| crystal | space group | theory | remark | result |
|---|---|---|---|---|
| Ti6AuZn | Pm-3, No. 200 | r2SCAN | - | energy above the hull (EAH) 10 meV per atom; cohesive energy per atom 4.38 eV/atom; D(E_F) 1.07 per eV per atom; unrenormalised electronic heat capacity coefficient 20.16 mJ/(mol K²); ρ 7.00 g/cc; heat of formation with spin-orbit effects included -0.271 eV/atom |
| BaIrGe | P213, No. 198 | r2SCAN | - | cohesive energy per atom 5.01 eV/atom; D(E_F) 0.70 per eV per atom; unrenormalised electronic heat capacity coefficient 4.98 mJ/(mol K²); ρ 8.65 g/cc; heat of formation with spin-orbit effects included -0.641 eV/atom |
| Mg2VRh3 | Cmmm | r2SCAN | - | energy above the hull (EAH) 0.0 meV per atom; cohesive energy per atom 4.62 eV/atom; D(E_F) 0.29 per eV per atom; unrenormalised electronic heat capacity coefficient 4.08 mJ/(mol K²); ρ 7.91 g/cc |
| amorphous Si32Te63Se5 | - | r2SCAN+rVV10 | a learned potential made the glass | S_vib at room temperature 4.94 k_B per atom; zero-point energy 31.1 meV per atom |
| α-cadmium diphosphide (CdP2) | - | r2SCAN+rVV10, harmonic | - | upper edge divided by lower edge of the lowest-frequency gap in the r2SCAN phonon spectrum (set to 1 without a gap) 1.06; zero-point energy (ZPE) calculated with r2SCAN 44.0 meV per atom; vib. entropy (298 K, r2SCAN) 87.9 J/(mol K) |
| A15 Mo3Sn | Pm-3n | PBEsol+DMFT | - | coefficient of the T-linear term in the electronic heat capacity 6.404 mJ/(mol K²) |
| BaPt2O6 | P-31m | r2SCAN | - | constant-volume heat capacity at 50 K 39.6 J/(mol K); constant-volume heat capacity at 100 K 78.3 J/(mol K); constant-volume heat capacity at 200 K 135.9 J/(mol K); constant-volume heat capacity at 298 K 171.0 J/(mol K); constant-volume heat capacity at 600 K 207.9 J/(mol K); constant-volume heat capacity at 1000 K 218.7 J/(mol K) |
| amorphous Si61Ti18P14Zr7 oxide | - | r2SCAN+rVV10 | a learned potential made the glass | S_vib at room temperature 1.84 k_B per atom; zero-point energy 97.5 meV per atom |
| ordered W0.5Mo0.5Pt2 | P4/mmm, No. 123 | PBEsol+DMFT | - | coefficient of the T-linear term in the electronic heat capacity 5.067 mJ/(mol K²) |
| YPd5Te | P4/mmm, No. 123 | r2SCAN | - | energy above the hull (EAH) 14 meV per atom; cohesive energy per atom 4.48 eV/atom; D(E_F) 0.39 per eV per atom; unrenormalised electronic heat capacity coefficient 6.44 mJ/(mol K²); ρ 9.69 g/cc; heat of formation with spin-orbit effects included -0.629 eV/atom |
| LaRh6Sn3Si | P-6m2, No. 187 | r2SCAN | - | energy above the hull (EAH) 0.0 meV per atom; cohesive energy per atom 5.36 eV/atom; D(E_F) 0.47 per eV per atom; unrenormalised electronic heat capacity coefficient 12.1 mJ/(mol K²); ρ 9.88 g/cc; heat of formation with spin-orbit effects included -0.716 eV/atom |
| Na2LuMoO4(PO4) | Ibca, No. 73 | r2SCAN | - | constant-volume heat capacity at 50 K 60 J/(mol K); constant-volume heat capacity at 100 K 124 J/(mol K); constant-volume heat capacity at 200 K 198 J/(mol K); constant-volume heat capacity at 298 K 238 J/(mol K); constant-volume heat capacity at 600 K 291 J/(mol K); constant-volume heat capacity at 1000 K 311 J/(mol K) |
| YMn8Fe4 | Cm | r2SCAN | - | constant-volume heat capacity at 50 K 64 J/(mol K); constant-volume heat capacity at 100 K 186 J/(mol K); constant-volume heat capacity at 200 K 278 J/(mol K); constant-volume heat capacity at 298 K 302 J/(mol K); constant-volume heat capacity at 600 K 318 J/(mol K); constant-volume heat capacity at 1000 K 322 J/(mol K) |
| DyVO4 | I41/amd | r2SCAN | - | constant-volume heat capacity at 50 K 18.6 J/(mol K); constant-volume heat capacity at 100 K 51.0 J/(mol K); constant-volume heat capacity at 200 K 90.6 J/(mol K); constant-volume heat capacity at 298 K 111.0 J/(mol K); constant-volume heat capacity at 600 K 135.6 J/(mol K); constant-volume heat capacity at 1000 K 144.0 J/(mol K) |
| NdPaO4 | Fd-3m, No. 227 | first-order quasi-harmonic phonons in HSE06 (with r2SCAN's k-mesh correction) | - | HSE06 direction-averaged linear CTE at room temperature 9.8 ×10⁻⁶ K⁻¹; mean linear thermal expansion coefficient from 300 to 1000 K calculated with HSE06 10.9 ×10⁻⁶ K⁻¹; HSE06 Grüneisen parameter γ at room temperature 2.37; HSE06 thermal pressure coefficient at room temperature 5.80 MPa/K; HSE06-calculated bulk modulus in the Reuss approximation at room temperature 193.8 GPa; isobaric molar heat capacity at room temperature using the HSE06 hybrid functional 123.6 J/(mol K) |
| Ti2CN | Pmma | PBEsol+DMFT | - | coefficient of the T-linear term in the electronic heat capacity 4.200 mJ/(mol K²) |
| PdCoNi4 | Pmmm, No. 47 | PBEsol+DMFT | - | coefficient of the T-linear term in the electronic heat capacity 135.24 mJ/(mol K²) |
| MoCr4In | F-43m, No. 216 | PBEsol+DMFT | - | coefficient of the T-linear term in the electronic heat capacity 12.156 mJ/(mol K²) |
| MgScGaO4 | Imma, No. 74 | r2SCAN | - | vibrational entropy at 50 K 2.8 J/(mol K); vibrational entropy at 100 K 17.5 J/(mol K); vibrational entropy at 200 K 63.0 J/(mol K); vibrational entropy at 298 K 108.5 J/(mol K); vibrational entropy at 600 K 211.4 J/(mol K); vibrational entropy at 1000 K 296.1 J/(mol K) |
| HgInAsSe | R3m, No. 160 | r2SCAN | - | lowest zone-center optical phonon frequency (negative if imaginary) 26.07 cm-1; α_V/3 (300 K) 6.354 ×10⁻⁶ K⁻¹; Grüneisen γ(300 K) 0.734; C_P(T = 300 K) 96.48 J/(mol K); third-law entropy at 298.15 K 177.00 J/(mol K) |
| Hf5VN6 | C2/m, No. 12 | r2SCAN | - | energy above the hull (EAH) 35 meV per atom; cohesive energy per atom 7.22 eV/atom; D(E_F) 0.34 per eV per atom; unrenormalised electronic heat capacity coefficient 9.6 mJ/(mol K²); ρ 12.57 g/cc; heat of formation with spin-orbit effects included -1.784 eV/atom |
| Ca3PaNp2N6 | C2/m | r2SCAN | - | energy above the hull (EAH) 20 meV per atom; cohesive energy per atom 5.76 eV/atom; D(E_F) 0.17 per eV per atom; unrenormalised electronic heat capacity coefficient 4.9 mJ/(mol K²); ρ 8.13 g/cc; heat of formation with spin-orbit effects included -1.593 eV/atom |
| Ca2ScVO6 | P21/c, No. 14 | r2SCAN | - | constant-volume heat capacity at 50 K 22 J/(mol K); constant-volume heat capacity at 100 K 76 J/(mol K); constant-volume heat capacity at 200 K 156 J/(mol K); constant-volume heat capacity at 298 K 196 J/(mol K); constant-volume heat capacity at 600 K 233 J/(mol K); constant-volume heat capacity at 1000 K 243 J/(mol K) |
| CaCo4In6 | I-42m, No. 121 | PBEsol+DMFT | - | coefficient of the T-linear term in the electronic heat capacity 58.95 mJ/(mol K²) |